GaSc2YN4 (Pmm2, No. 25) | PET-OMAD-S (machine-learned potential) | cell volume V: 113.8 Å³ | number of formula units Z: 1
K4O4C (C2/m, No. 12) | r2SCAN | volume of the unit cell (Z = 4): 667.8 Å³ | volume per atom: 18.55 Å³